Computed values

Q: What does DFT-r2SCAN give for ZnAl2B28 in P1?
A: The energy above hull (E_hull) is 0.0 meV per atom, the energy of cohesion is 5.91 eV/atom and the ρ_calc is 2.89 g/cm^3.

Q: What does r2SCAN+rVV10 give for CdCN3H6I3 in Cc (remark: without LO-TO splitting)?
A: The highest phonon wavenumber at q = 0 (without LO–TO splitting) is 3638 cm-1.

Task: estimate the DFT-r2SCAN result for Ag2GeS3 in Cmc2_1.
Answer: average Bader charge of Ag 0.46 e, average Bader charge of Ge 1.39 e and average Bader charge of S -0.77 e

Q: What does r2SCAN+rVV10 give for Ca3GeSe4 in Pmm2?
A: The electron m* (∥ c) is 0.23 mₑ, the electron effective mass along [100] is 0.36 mₑ and the me* along b is 5.6 mₑ.

Task: estimate the DFT-r2SCAN result for NdScBr3 in C2/m.
Answer: ion-clamped dielectric constant (r²SCAN) 7.39

Q: What does DFT-r2SCAN give for Rb2Al2O(PO4)2 in P-1?
A: The magnitude of CQ(Al) is 8.62 MHz, the highest-frequency Al NQR line is 2.58 MHz, the zz component of the P electric-field-gradient tensor in its principal axis system is -4.46 ×10²¹ V/m² and the EFG asymmetry parameter η at the P site is 0.16.

Q: What does r2SCAN+rVV10 give for Cd2PbAs2 in P-3m1?
A: The partial DOS of Cd 4d states at EF per eV and Cd atom is 0.00, the partial DOS of Pb 6s states at EF per eV and Pb atom is 0.005, the partial DOS of Pb 6p states at EF per eV and Pb atom is 0.002, the partial DOS of As 4s states at EF per eV and As atom is 0.001 and the partial DOS of As 4p states at EF per eV and As atom is 0.014.

Q: What does DFT-r2SCAN give for SrPd2Si in Cmcm?
A: The mean Bader basin volume V_Bader of Sr is 18.2 Å3, the mean Bader basin volume V_Bader of Pd is 23.8 Å3 and the mean Bader basin volume V_Bader of Si is 15.3 Å3.

Q: What does DFT-HSE06 give for NaRuO2F2 in P2_1/c?
A: The theoretical Eg^dir is 1.92 eV.

Measurements on TiCr2 (C14, P63/mmc) find a bulk modulus of 159 GPa.
Q: What does DFT-r2SCAN give for TiCr2 in Fd-3m?
A: The K0 is 213 GPa.

Task: estimate the DFT-r2SCAN result for CaCo6P4 in P-6m2.
Answer: shortest Co–P bond length 2.22 Å and shortest Ca–P bond length 2.75 Å

Q: What does SevenNet-0 (machine-learned potential) give for CoPt8 in I4/mmm?
A: The wavenumber of the lowest-lying optical phonon at the Brillouin zone centre (negative if imaginary) is 48.33 cm-1.

Q: What does DFT-r2SCAN give for Ta5Mo3 in P2/m?
A: The elastic modulus c11 is 347 GPa, the elastic modulus c12 is 164 GPa, the elastic modulus c13 is 171 GPa, the elastic modulus c22 is 324 GPa, the elastic modulus c23 is 214 GPa and the elastic modulus c33 is 287 GPa.

Q: What does r2SCAN+D3(BJ)-ATM+SOC give for v_V^{0} (site 1 of 2) in HfNb3V2N6 in P3m1 (48-atom cell)?
A: The average DOS within approximately ±0.4 eV of the Fermi level is 0.354 states/eV per atom.

Q: What does DFT-r2SCAN give for LaGaF in R-3m?
A: The shortest La–F bond length is 2.50 Å and the first-neighbor distance r(Ga–Ga) is 2.52 Å.

Task: estimate the PBE0 result for the Zn_Ga–Si_Ga center in beta-gallium sesquioxide in C2/m.
Answer: (0/+) level relative to the valence band maximum 1.10 eV

Q: What does DFT-r2SCAN give for Lu3Ru2Ge3 in Cmcm?
A: The zz component of the Ru electric-field-gradient tensor in its principal axis system is -6.06 ×10²¹ V/m², the EFG asymmetry parameter η at the Ru site is 0.54, the magnitude of CQ(Ru) is 67.5 MHz and the highest-frequency Ru NQR line is 19.2 MHz.

Q: What does DFT-r2SCAN give for ScMgRhPd in F-43m?
A: The shortest Mg–Rh bond length is 2.76 Å, the shortest Sc–Pd bond length is 2.76 Å and the shortest Sc–Rh bond length is 2.76 Å.

Q: What does DFT-r2SCAN give for LaAg2SnSi in I4mm?
A: The 5s-projected electron count per Sn site in the occupied bands is 1.4, the DOS-weighted average of E − EF over occupied Sn 5s states is -7.85 eV, the 5p-projected electron count per Sn site in the occupied bands is 3.1, the DOS-weighted average of E − EF over occupied Sn 5p states is -2.79 eV, the 3p-projected electron count per Si site in the occupied bands is 3.1 and the DOS-weighted average of E − EF over occupied Si 3p states is -3.11 eV.

Task: estimate the r2SCAN+U result for Mn3Fe2Ti(PO4)6 in P1.
Answer: V/N 12.0 A^3/atom

Task: estimate the DFT-r2SCAN result for Sc8TiGa2 in C2/m.
Answer: electron count per formula unit in the interstitial region 0.58

Task: estimate the DFT-r2SCAN result for Sc2IrO6 in P42/mnm.
Answer: thermal expansion coefficient along the a axis at 300 K 3.0 ppm/K, axial thermal expansivity (1/b)(db/dT) at 300 K 3.0 ppm/K and linear thermal expansion coefficient along the c axis at 300 K 7.0 ppm/K

Task: estimate the r2SCAN+rVV10 result for PbGa2UCl8 in P2/m.
Answer: energy above hull (E_hull) 140 meV per atom, energy of cohesion 3.62 eV/atom, ρ_calc 3.93 g/cm^3 and spin-orbit-corrected formation energy per atom -1.456 eV/atom

Task: estimate the DFT-r2SCAN result for Rh4Pd2In2C in P4/mmm.
Answer: Re εr at 633 nm wavelength -12 and imaginary relative permittivity (2nk) at 633 nm 26

Task: estimate the r2SCAN + spin-orbit coupling result for positive charge carriers (holes) in cristobalite-type germanium(IV) oxide in P4_12_12.
Answer: Seebeck coefficient at 300 K and a carrier concentration of 1e+18 cm⁻³ 641 μV/K, Seebeck coefficient at 300 K and a carrier concentration of 1e+19 cm⁻³ 443 μV/K, Seebeck coefficient at 300 K and a carrier concentration of 1e+20 cm⁻³ 253 μV/K and Seebeck coefficient at 300 K and a carrier concentration of 1e+21 cm⁻³ 118 μV/K

Q: What does r2SCAN+rVV10 give for In2GaBi in P4/mmm?
A: The theoretical band gap with SOC is 0.00 eV.

Q: What does r2SCAN+rVV10 shifted to the HSE06 gap give for Cs2AgBi in Cmcm?
A: The theoretical optical absorption onset relative to Eg is 0.39 eV, the E_onset (direct absorption, α = 10/μm) is 2.07 eV, the direct-transition absorption coefficient α(589 nm) is 15 per μm and the ideal solar cell efficiency η (thickness L = 0.5 μm, direct absorption) is 21.1 %.

Q: What does r2SCAN+rVV10 give for SrSnTe2 in R-3m?
A: The energy separation between the two highest valence bands is 0.86 eV.

Q: What does DFT-r2SCAN give for Li4CaIn8 in I4/mmm?
A: The mean Bader basin volume V_Bader of Li is 3.8 Å3, the mean Bader basin volume V_Bader of Ca is 16.6 Å3 and the mean Bader basin volume V_Bader of In is 32.0 Å3.

Task: estimate the r2SCAN+U result for MgNiF5 in C2/c.
Answer: zz component of the Mg electric-field-gradient tensor in its principal axis system 1.65 ×10²¹ V/m², EFG asymmetry parameter η at the Mg site 0.38, magnitude of CQ(Mg) 7.95 MHz, highest-frequency Mg NQR line 2.32 MHz, zz component of the Ni electric-field-gradient tensor in its principal axis system -11.7 ×10²¹ V/m² and EFG asymmetry parameter η at the Ni site 0.23

Task: estimate the r2SCAN+rVV10 result for C10H11ClO4S in P2_1.
Answer: electron effective mass 3.90 mₑ

Task: estimate the rVV10 result for GeSc2STe3 in R3m (-1% biaxial strain in the (0001) plane).
Answer: wavenumber of the lowest-lying optical phonon at the Brillouin zone centre (negative if imaginary) 32.83 cm-1